Calculated properties

Within r2SCAN, Zr2MnGe2 in C2/m is found to have an elastic constant (C46) of -0.4 GPa.